1. BiTeO4 (space group Cc): r2SCAN upper-bound estimate of the polarization reversal barrier Eb 373 meV per atom, potential-well depth of the polar phase (upper limit) 235 meV per atom, upper limit of the intrinsic coercive field 188 MV/cm, energy of the nonpolar reference structure relative to the polar phase 235 meV per atom
2. Al19CrO30 (space group #1): r²SCAN+U upper-bound estimate of the polarization reversal barrier Eb 198 meV per atom, potential-well depth of the polar phase (upper limit) 52.4 meV per atom, upper limit of the intrinsic coercive field 108 MV/cm, energy of the nonpolar reference structure relative to the polar phase 52.4 meV per atom
3. CuScS2 (space group P3m1): r2SCAN upper-bound estimate of the polarization reversal barrier Eb 361 meV per atom, potential-well depth of the polar phase (upper limit) 95.5 meV per atom, energy of the nonpolar reference structure relative to the polar phase 95.5 meV per atom